Computed values

C$_{16}$H$_{12}$N$_2$O$_8$Zn [Fdd2, no. 43] by r2SCAN meta-GGA -> band gap E$_g$ neglecting spin-orbit coupling (r2SCAN) 3.00 eV
YAcO2Se [P4mm] by r2SCAN meta-GGA -> band gap E$_g$ neglecting spin-orbit coupling (r2SCAN) 3.44 eV
caesium platinide [P6$_3$/mmc, no. 194] by r2SCAN meta-GGA -> band gap E$_g$ neglecting spin-orbit coupling (r2SCAN) 2.04 eV
KAgThCl$_6$ [P-31c, no. 163] by r2SCAN meta-GGA -> band gap E$_g$ neglecting spin-orbit coupling (r2SCAN) 3.94 eV
NaAuSe$_2$ [P2$_1$/c, no. 14] by r2SCAN meta-GGA -> band gap E$_g$ neglecting spin-orbit coupling (r2SCAN) 1.13 eV
C$_7$H$_8$N$_2$O$_4$S [P-1, no. 2] by r2SCAN meta-GGA -> band gap E$_g$ neglecting spin-orbit coupling (r2SCAN) 2.28 eV
K7O2I2Br [I4/mmm] by r2SCAN meta-GGA -> band gap E$_g$ neglecting spin-orbit coupling (r2SCAN) 1.65 eV
RbCdGaF$_6$ [Imma, no. 74] by r2SCAN meta-GGA -> band gap E$_g$ neglecting spin-orbit coupling (r2SCAN) 4.97 eV
AcMgON [Pca2$_1$, no. 29] by r2SCAN meta-GGA -> band gap E$_g$ neglecting spin-orbit coupling (r2SCAN) 1.51 eV
Bi$_3$Mg$_2$Sb$_3$O$_{14}$ [R-3m, no. 166] by r2SCAN meta-GGA -> band gap E$_g$ neglecting spin-orbit coupling (r2SCAN) 3.29 eV
AcAg2BS4 [I222] by r2SCAN meta-GGA -> band gap E$_g$ neglecting spin-orbit coupling (r2SCAN) 1.01 eV
K$_2$LiSbO$_4$ [I-4, no. 82] by r2SCAN meta-GGA -> band gap E$_g$ neglecting spin-orbit coupling (r2SCAN) 3.60 eV
Cs$_2$Hg$_3$Se$_4$ [Ibam, no. 72] by r2SCAN meta-GGA -> band gap E$_g$ neglecting spin-orbit coupling (r2SCAN) 1.79 eV; vs measured: band gap 2.6 eV
CsLuW$_2$O$_8$ [P2/c, no. 13] by r2SCAN meta-GGA -> band gap E$_g$ neglecting spin-orbit coupling (r2SCAN) 3.85 eV
KCdB$_3$O$_6$ [C2/c, no. 15] by r2SCAN meta-GGA -> band gap E$_g$ neglecting spin-orbit coupling (r2SCAN) 4.40 eV
C$_{11}$H$_{12}$Br$_2$N$_2$Pd [P-1, no. 2] by r2SCAN meta-GGA -> band gap E$_g$ neglecting spin-orbit coupling (r2SCAN) 1.41 eV
K2TlBO3 [Pmmn] by r2SCAN meta-GGA -> band gap E$_g$ neglecting spin-orbit coupling (r2SCAN) 2.71 eV
C5H6N4OS [C2/c] by r2SCAN meta-GGA -> band gap E$_g$ neglecting spin-orbit coupling (r2SCAN) 2.60 eV